First-principles data

| compound | symmetry | theory | electron effective mass m* [m₀] |
|---|---|---|---|
| rhombohedral ULa3K4Te8 | R-3m | r2SCAN+rVV10 | 0.63 |
| tetragonal TaRb2CsTe4 | I-42m | v2-sregTM | 0.78 |